Calculated properties

crystal	theory	remark	result
non-crystalline Ge₂₄As₃₉Se₃₇	r2SCAN with HSE06's shift	a learned potential made the glass; this method failed a lab check: Tauc gap, between like materials	theoretical Tauc gap 1.006 eV
non-crystalline 59.1Ta₂O₅·14.8Y₂O₃·26.1HfO₂	r2SCAN with HSE06's shift	a learned potential made the glass	theoretical Tauc gap 4.848 eV; refractive index at 633 nm 2.085
non-crystalline 71Al₂O₃·29Na₂O	r2SCAN with HSE06's shift	a learned potential made the glass	theoretical Tauc gap 5.061 eV; refractive index at 633 nm 1.587
non-crystalline 50.6ZrO₂·28.9HfO₂·10.8Al₂O₃·9.6Ta₂O₅	r2SCAN with HSE06's shift	a learned potential made the glass	theoretical Tauc gap 5.003 eV; refractive index at 633 nm 2.085
non-crystalline 88.5TiO₂·4.2Bi₂O₃·7.3SiO₂	r2SCAN with HSE06's shift	a learned potential made the glass	theoretical Tauc gap 3.993 eV; refractive index at 633 nm 2.345
amorphous Ge25Si22Se53	r2SCAN with HSE06's shift	a learned potential made the glass; this method failed a lab check: Tauc gap, between like materials	theoretical Tauc gap 1.350 eV
non-crystalline 35.6BaO·34.5SiO₂·14.9Al₂O₃·14.9MgO	r2SCAN with HSE06's shift	a learned potential made the glass	theoretical Tauc gap 5.446 eV; refractive index at 633 nm 1.665
non-crystalline 29.1La₂O₃·34HfO₂·12.8Nb₂O₅·24.1TiO₂	r2SCAN with HSE06's shift	a learned potential made the glass	theoretical Tauc gap 4.512 eV; refractive index at 633 nm 2.128